Calculated properties

BaAs2Sb (space group C2/m)
functional: r2SCAN meta-GGA
remark: without LO-TO splitting
highest optical phonon frequency at Γ: 235 cm^-1

AsTe2 (space group C2/m, no. 12)
functional: r2SCAN+rVV10
spectral reflectance R(λ) at 450 nm: 66 %
spectral reflectance R(λ) at 550 nm: 61 %
spectral reflectance R(λ) at 633 nm: 61 %
spectral reflectance R(λ) at 650 nm: 60 %

Th2LaK3Te6 (space group C2/m, no. 12)
functional: r2SCAN+rVV10
N(EF) including spin-orbit coupling: 0.57 per eV per atom

TlAgTe (space group Pnma)
functional: r2SCAN+rVV10
maximum phonon frequency: 141 cm^-1
average phonon frequency ⟨ω⟩: 66 cm^-1
Debye temperature θD from the average phonon frequency: 127 K
largest gap in the vibrational density of states (VDOS): 12 cm^-1
zero-point vibrational energy (ZPVE): 12.4 meV per atom
mass-specific isochoric heat capacity at 298 K: 0.168 J/g·K

Pt3VMg2Sb3 (space group Cc, no. 9)
functional: r2SCAN meta-GGA
average volume per atom: 20.1 Å³/atom

BaSe3 (space group P-421m, no. 113)
functional: r2SCAN meta-GGA
ordinary refractive index: 2.711
n (E ∥ c): 2.654

ZnCs2Cl4 (space group I4/mmm, no. 139)
functional: HSE06 hybrid DFT
K0: 16 GPa

cubic TaN(100)/Zr2N2S(0001) interface
functional: r2SCAN+rVV10 with HSE06 band edges
remark: this method failed a lab check: a barrier's change between two metals on one substrate
φBn: -0.10 eV
φBp: 1.54 eV

WMnFe4 (space group F-43m)
functional: r2SCAN meta-GGA
ε2 at 0.5 eV excluding the intraband (Drude) term: 42
ε2 at 0.75 eV excluding the intraband (Drude) term: 46
ε2 at 1 eV excluding the intraband (Drude) term: 42
ε2 at 1.25 eV excluding the intraband (Drude) term: 37
ε2 at 1.5 eV excluding the intraband (Drude) term: 29
ε2 at 2 eV excluding the intraband (Drude) term: 34

Ag3P11 (space group Cm), +1% biaxial strain in the (100) plane
functional: DFT (PBEsol)
absorption edge at α = 10 μm⁻¹: 1.669 eV
spectral reflectance at 589 nm: 43.06 %
refractive index at a wavelength of 589 nm: 4.459
optical constant k at λ = 589 nm: 1.236
refractive index at a wavelength of 193 nm: 1.672
optical constant k at λ = 193 nm: 2.290

Zn9Ag2Y (space group R-3m, no. 166)
functional: r2SCAN meta-GGA
spectral reflectance R(λ) at 450 nm: 67 %
spectral reflectance R(λ) at 550 nm: 62 %
spectral reflectance R(λ) at 633 nm: 60 %
spectral reflectance R(λ) at 650 nm: 60 %

Al4Ni5Mn (space group P4/mmm, no. 123)
functional: r2SCAN meta-GGA
K0: 171 GPa

AuRuF6 (space group P-31c, no. 163)
functional: r2SCAN+D3(BJ)
calculated energy gap: 0.29 eV

BaLa3Zn2 (space group P4mm)
functional: r2SCAN meta-GGA
single-crystal elastic constant C44: 16.47 GPa
Poisson's ratio (Hill): 0.237
longitudinal wave speed cL in a polycrystal: 3.003 km/s
transverse wave speed cT in a polycrystalline solid: 1.764 km/s
θD from elastic constants: 180.8 K

(010)-oriented ZrLa2MgO6 surface (space group P21/c, no. 14), 8.6 Å film
functional: HISS+SOC
calculated lowest direct bandgap: 5.372 eV

CaEuCN2Br2 (space group Cm, no. 8)
functional: r2SCAN meta-GGA
NN C–N separation: 1.23 Å
NN Ca–N separation: 2.48 Å
NN Eu–N separation: 2.58 Å
NN Ca–Br separation: 3.02 Å
NN Eu–Br separation: 3.05 Å

Y2Sb2B3N3Te6 (space group P3, no. 143)
functional: rev-vdW-DF2
magnetic moment per atom: 0.00 Bohr magnetons per atom

BiSnSe3 (space group R-3, no. 148)
functional: PET-OMAD-S+D3(BJ) (machine-learned potential)
remark: without LO-TO splitting
highest optical phonon frequency at Γ: 227 cm^-1

Ti3Ca2O8 (space group P63mc, no. 186)
functional: r2SCAN meta-GGA
3d orbital population per Ti atom (occupied states): 1.9
DOS-weighted average of E − E_VBM over occupied Ti 3d states: -3.06 eV
2p orbital population per O atom (occupied states): 5.0
DOS-weighted average of E − E_VBM over occupied O 2p states: -2.10 eV

C3GeSi6 (space group R3m, no. 160)
functional: PET-OMat-S (machine-learned potential)
lowest optical phonon frequency at Γ (imaginary shown as negative): 92.72 cm^-1

cinnabar-type HgTe
functional: r2SCAN+rVV10
crystallographic density Dx: 8.84 g/cm³
decomposition energy (negative if stable): 9 meV per atom
cohesive energy of the solid: 1.78 eV per atom
observed: HgTe (F-43m): cohesive energy 1.6 eV per atom (298 K); HgTe (coloradoite, F-43m): density 8.04 g/cm³

FrZn3F9 (space group P6/mmm)
functional: r2SCAN meta-GGA
E_form: -2.29 eV per atom

AgNa2RbS2 (space group Pnnm, no. 58)
functional: r2SCAN meta-GGA
remark: doubtful
directionally averaged hole effective mass (harmonic mean): 2.012 m0

HfO2 (space group P42/nmc, no. 137), XPS Hf 4f signal, reference: hafnium, in space group 194
functional: r2SCAN meta-GGA
EB measured from E_VBM: 14.19 eV
XPS chemical shift: -0.01 eV
core-level shift in the initial-state approximation: -1.92 eV
core-hole screening contribution to the binding energy shift: 1.91 eV